Calculated properties

Formula  Space group  Method  Result
Ca-Pt-Ag-Au compound Ca4PtAgAu2  R-3m, rhombohedral  r²SCAN  unit-cell volume (hexagonal axes, Z = 3) 553.9 Å³
nickel iridium silicide NiIr16Si15  Cm, monoclinic  r²SCAN  unit-cell volume (64 atoms) 888.3 Å³
barium strontium magnesium oxide Ba2SrMg3O6  C2, monoclinic  mBEEF  unit cell volume (24 atoms) 394.6 Å³; volume per atom 16.44 Å³
magnesium copper selenide MgCu2Se2  R-3m, rhombohedral  HSE  volume of the conventional unit cell (hexagonal axes) 273.2 Å³; number of formula units Z 3
cesium nitride CsN3  P4/mmm, tetragonal  PET-OMAD-S (machine-learned potential)  unit cell volume (4 atoms) 87.51 Å³; volume per atom 21.88 Å³
niobium molybdenum sulfide NbMo2S4  C2/m, monoclinic  PET-OMat-S (machine-learned potential)  unit cell volume 235.3 Å³; number of formula units Z 2
tantalum molybdenum nitride TaMoN2  Imm2, orthorhombic  GGA-PBEsol  cell volume V (Z = 2) 82.31 Å³; volume per atom 10.29 Å³
BiF6OTa  P21/m, monoclinic  r²SCAN  unit cell volume 255.2 Å³; number of formula units Z 2
Hg2Se2TeZn  I-4m2, tetragonal  PET-MAD-S 1.6 (machine-learned potential)  unit cell volume (Z = 2) 347.5 Å³
Ca-Cu compound CaCu3  R-3m, rhombohedral  LDA  cell volume (hexagonal axes, 12 atoms) 203.0 Å³; volume per atom 16.92 Å³
calcium aluminum hafnium oxide CaAl2HfO6  I-42m, tetragonal  SevenNet-l3i5 (machine-learned potential)  unit-cell volume 198.2 Å³; number of atoms in the cell 20; volume per atom 9.910 Å³
As2Bi4S3  P-3m1, trigonal  r2SCAN+rVV10  unit cell volume (Z = 1) 237.4 Å³
cubic Ca2Si  -  LAK  conventional cell volume 365.9 Å³; number of atoms in the cell 12; volume per atom 30.49 Å³
zirconium titanium oxide ZrTiO4  P21212, orthorhombic  r²SCAN  unit cell volume (12 atoms) 136.4 Å³; volume per atom 11.37 Å³
1T-HfSe2  -  r2SCAN+D3(BJ)  volume of the unit cell (3 atoms) 75.65 Å³; volume per atom 25.22 Å³
Pd-In compound Pd3In  R-3m, rhombohedral  PET-OMat-S (machine-learned potential)  unit cell volume (hexagonal axes, Z = 3) 197.4 Å³; volume per atom 16.45 Å³
Pr2ZrS5  Pnma  r²SCAN  unit cell volume 702.1 Å³; number of formula units Z 4; volume per atom 21.94 Å³
strontium platinum germanide Sr2PtGe  Amm2, orthorhombic  PET-OMAD-S (machine-learned potential)  conventional cell volume (8 atoms) 220.0 Å³; volume per atom 27.49 Å³
ruthenium palladium silicide RuPd3Si4  Pm, monoclinic  vdW-DF-cx  unit cell volume (Z = 1) 115.2 Å³
Li-Ba-Sn compound Li4Ba3Sn8  C2/m, monoclinic  r2SCAN+rVV10  conventional cell volume (30 atoms) 839.7 Å³; volume per atom 27.99 Å³
CaGa2Sb2  R-3m  r²SCAN  unit cell volume (hexagonal axes, 15 atoms) 418.5 Å³
thorium aluminum carbide Th3Al2C4  P2/m, monoclinic  r²SCAN  volume of the unit cell 150.9 Å³; number of atoms in the cell 9
CGe3Si3Sn  Cm, monoclinic  GGA-PBEsol  conventional cell volume (16 atoms) 310.3 Å³
Ge2S2Se8Sn3  P3m1, trigonal  SevenNet-l3i5+D3(BJ) (machine-learned potential)  volume of the unit cell 359.0 Å³; number of formula units Z 1